Task: estimate the LAK result for zinc bromide (ZnBr2) (I4_1/acd).
Answer: volume of the conventional unit cell 2879 Å³ and number of formula units Z 32

Task: estimate the PBE result for alpha-tungsten trioxide (P4/nmm).
Answer: volume of the conventional unit cell 114.4 Å³ and number of formula units Z 2

Task: estimate the PBEsol result for TiNbSi4 (I4/mmm).
Answer: volume of the conventional unit cell (12 atoms) 194.7 Å³ and volume per atom 16.22 Å³

Task: estimate the r²SCAN result for Zr3Nb3Au2 (R32).
Answer: volume of the conventional unit cell (hexagonal axes, 24 atoms) 460.8 Å³

Task: estimate the GFN1-xTB (tight binding) result for B3N2P (R32).
Answer: volume of the conventional unit cell (hexagonal axes) 431.2 Å³ and number of formula units Z 6

Task: estimate the r2SCAN+rVV10 result for PdGaGeIrTe2 (P2_1/c).
Answer: volume of the conventional unit cell (24 atoms) 489.6 Å³ and volume per atom 20.40 Å³

Task: estimate the LDA result for ordered Sr0.5Ca0.5Br (R-3m).
Answer: volume of the conventional unit cell (hexagonal axes, 12 atoms) 410.8 Å³

Task: estimate the PBEsol result for Li2TaNb5O16 (P1).
Answer: volume of the conventional unit cell 274.0 Å³, number of formula units Z 1 and volume per atom 11.41 Å³

Q: What does r²SCAN give for Lu4Hf3O12 (P-1)?
A: The volume of the conventional unit cell (19 atoms) is 240.0 Å³.

Task: estimate the PBE result for HfSiC2 (P3m1).
Answer: volume of the conventional unit cell 212.3 Å³ and number of atoms in the cell 16

Q: What does MACE-MPA-0 (machine-learned potential) give for CaBi2 (Cmcm)?
A: The volume of the conventional unit cell (12 atoms) is 383.4 Å³.

Task: estimate the OFR2 result for CdTl2Cl2 (I4/mmm).
Answer: volume of the conventional unit cell (Z = 2) 340.1 Å³